DFT results

1. AlSiP₃ [Pnma], temperature: 600, bands: hse06, carriers: electrons, doping: 19: AMSET without the carriers' screening of phonons (r2SCAN's bands fitted to HSE06's, with spin-orbit coupling) S (AMSET, ne = 10¹⁹ cm⁻³, T = 600 K) -291 uV/K, n-type PF_max at 600 K calculated with AMSET 21.5 μW/(cm K²), (S²σ)_max along the best-performing axis (n-type, T = 600 K, AMSET) 32.1 μW/(cm K²), AMSET n-type PF_best/PF_worst at 600 K and the optimal doping for the best axis 2.2, ZT at optimal n-type doping (T = 600 K, assumed κL) 0.75